Crystal  Symmetry  Method  Result
triclinic CoFeTi4S8  #2  r²SCAN  E_above_hull 11 meV per atom; cohesive energy of the solid 5.03 eV/atom; density of states at the Fermi energy 0.40 per eV per atom; unrenormalised electronic heat capacity coefficient 13.0 mJ/(mol K²); mass density 4.01 g/cm^3
La6AuAs5  C2/m  r2SCAN+rVV10  E_above_hull 43 meV per atom; cohesive energy of the solid 5.34 eV/atom; density of states at the Fermi energy 0.48 per eV per atom; unrenormalised electronic heat capacity coefficient 13.6 mJ/(mol K²); mass density 6.61 g/cm^3; SOC-corrected formation energy -1.631 eV/atom
SrCaPd  P21/m  r2SCAN+rVV10  E_above_hull 22 meV per atom; cohesive energy of the solid 3.33 eV/atom; density of states at the Fermi energy 0.49 per eV per atom; unrenormalised electronic heat capacity coefficient 3.48 mJ/(mol K²); mass density 3.83 g/cm^3
NiSiAsP2  Cm  r²SCAN  E_above_hull 74 meV per atom; cohesive energy of the solid 4.03 eV/atom; density of states at the Fermi energy 0.28 per eV per atom; unrenormalised electronic heat capacity coefficient 3.35 mJ/(mol K²); mass density 4.55 g/cm^3